Computed values

1. Ba2V2Se2OF2 (I4/mmm): r²SCAN (remark: not the ground state) total moment μ_tot 6.00 μB per formula unit
2. Ni4Cu (C2/m): GGA-PBEsol (remark: doubtful: it relaxed to a cell whose proportions differ from the given one's by over 8%; another spin order may be lower) total moment μ_tot 2.10 μB per formula unit